Simulation summary

| Formula | Symmetry | Theory | Unit cell volume (20 atoms) [Å³] |
|---|---|---|---|
| BeB2C2 | Pmmn, #59 | r²SCAN | 155.8 |